{"formula": "Ca₂GeHfO₆", "sg": "P2₁/c", "case": "temperature: 300, carriers: electrons, doping: 19", "xc": "r2SCAN's bands with HSE06's correction to the gap (without spin-orbit coupling)", "calculated band gap of the band structure used [eV]": 6.28}